When CsOsF$_6$ in R$\bar{3}$m, rhombohedral (+1% uniaxial strain along [1-100]) is calculated with DFT-HSE06, the V/N is 19.6 Å³/atom.

When C$_{10}$H$_4$O$_2$S$_4$ in P$\bar{1}$, triclinic is calculated with r²SCAN+rVV10 shifted to the HSE06 gap, the refractive index (589 nm, nearly ⊥ bc plane) is 1.78, the n(589 nm) at 46° from c is 2.48 and the refractive index at 589 nm in a direction 39° from the b axis is 3.02.

When Pt$_3$Ag$_5$ in R$\bar{3}$m, rhombohedral is calculated with the bands' velocities (r²SCAN, with PBEsol's spin-orbit correction), the plasma frequency (r2SCAN, with any SOC correction) is 4.92 eV.

We ran r²SCAN+rVV10 on Ba4Fe2S4I5 in I4/m and found that its phonon cutoff frequency is 401 1/cm, its phonon band centre is 134 1/cm, its Debye temperature from the mean phonon frequency is 258 K, its max. phononic bandgap width is 33 1/cm, its E$_{ZPE}$ is 25.0 meV/atom and its heat capacity per unit mass at constant volume and 298 K is 0.249 J/g·K.